Calculated properties

Calculations on neodymium titanium antimonide (NdTi$_{5}$Sb) (space group R3m) with r²SCAN (remark: 4f moments left out) yield a total moment μ$_{tot}$ of 0.00 μB per formula unit.